First-principles data

Rh2MnAl (P4/mmm, no. 123) by DFT-HSE06 → unit cell volume 54.97 Å³, number of formula units Z 1
RbBiO2 (C2/c) by r²SCAN+rVV10 → unit cell volume 327.7 Å³, number of formula units Z 4, volume per atom 20.48 Å³
In2Al5AsSb4P2 (Cm, no. 8) by DFT-PBEsol → unit cell volume (Z = 2) 748.9 Å³, volume per atom 26.75 Å³
tetradymite-type Hf2PTe2 by DFT (LDA) → unit cell volume (hexagonal axes) 344.4 Å³, number of formula units Z 3
KIrTe2 (R-3m, no. 166) by DFT-r2SCAN → unit cell volume (hexagonal axes) 338.5 Å³, number of formula units Z 3
In2AlN3 (P3m1, no. 156) by AM05 → unit cell volume 82.65 Å³, number of formula units Z 1
eta-AuSn4 (Ccce) by PET-OMAD-S (machine-learned potential) → unit cell volume 496.0 Å³, number of formula units Z 4
AgMoF8 (P21) by r²SCAN+U → unit cell volume (Z = 2) 359.6 Å³
zirconium orthosilicate (ZrSiO4) (P63mc, no. 186) by rigid-ion Morse (force field) → unit cell volume 292.5 Å³, number of atoms in the cell 12
Ba7LuW8O32 (I-4, no. 82) by B3LYP → unit cell volume (Z = 2) 1599 Å³, volume per atom 16.66 Å³
BaLa2Au (P4mm) by r²SCAN+SOC → unit cell volume 144.5 Å³, number of formula units Z 1, volume per atom 36.13 Å³
SrYAgS3 (Cmcm, no. 63) by r²SCAN+rVV10 → unit cell volume 544.3 Å³, number of atoms in the cell 24, volume per atom 22.68 Å³
Na5Cu2Cl8 (Immm) by r²SCAN+rVV10 → unit cell volume 651.0 Å³, number of formula units Z 2
dihafnium selenide (Hf2Se) (P63/mmc, no. 194) by DFT-r2SCAN → unit cell volume (Z = 2) 125.3 Å³, volume per atom 20.88 Å³
MoBe4C3 (P63/mmc, no. 194) by DFT-r2SCAN → unit cell volume (Z = 2) 120.8 Å³, volume per atom 7.550 Å³
NbMnNi2 (P4/mmm) by DFT-r2SCAN → unit cell volume 50.56 Å³, number of atoms in the cell 4
Bi2Sb2S3Se3 (Cm) by PBE+D3(BJ) → unit cell volume 518.2 Å³, number of formula units Z 2
CdZn2O3 (Cm) by PET-OMat-S (machine-learned potential) → unit cell volume (24 atoms) 331.1 Å³
Hf3TaP4 (P3m1, no. 156) by TM → unit cell volume 136.8 Å³, number of formula units Z 1, volume per atom 17.10 Å³
TlCaI3 (C2/m, no. 12) by DFT-r2SCAN → unit cell volume (Z = 4) 907.2 Å³, volume per atom 45.36 Å³
1T-platinum ditelluride by PBE+D3(BJ) → unit cell volume 72.24 Å³, number of atoms in the cell 3
TiZnBi (I4/mmm, no. 139) by AM05 → unit cell volume (12 atoms) 237.9 Å³
CoGa3(BO3)4 (R-3) by DFT-r2SCAN → unit cell volume (hexagonal axes) 502.8 Å³, number of formula units Z 3
Hf3TiC2S2 (P-6m2, no. 187) by DFT-r2SCAN → unit cell volume 227.7 Å³, number of formula units Z 2
BaCdF4 (R-3m) by WC → unit cell volume (hexagonal axes) 291.4 Å³, number of atoms in the cell 18
AgI3 (R-3m) by r²SCAN+rVV10 → unit cell volume (hexagonal axes, Z = 3) 458.8 Å³, volume per atom 38.23 Å³
V2Al (Cmcm, no. 63) by DFT-HSE06 → unit cell volume (12 atoms) 164.2 Å³
KLaTi2O6 (I-42m) by DFT-PBE → unit cell volume 243.2 Å³, number of atoms in the cell 20
Co2RhAl3 (P-3m1) by SevenNet-0 (machine-learned potential) → unit cell volume (Z = 1) 74.38 Å³, volume per atom 12.40 Å³
CdAl2SeS3 (P21, no. 4) by DFT-r2SCAN → unit cell volume (14 atoms) 330.1 Å³
AlSi (P21/m, no. 11) by DFT-PBEsol → unit cell volume (Z = 2) 64.99 Å³
rock-salt ZrN (Fm-3m) by DFT (LDA) → unit cell volume 91.82 Å³, number of formula units Z 4